First-principles data

Formula	System	Method	Seebeck coefficient at 300 K (doping 1e+18 per cm³) [μV/K]	Seebeck coefficient at 300 K (doping 1e+19 per cm³) [μV/K]	Seebeck coefficient at 300 K (doping 1e+20 per cm³) [μV/K]	Seebeck coefficient at 300 K (doping 1e+21 per cm³) [μV/K]
perovskite sodium magnesium hydride	holes	r2SCAN + SOC	535	338	157	82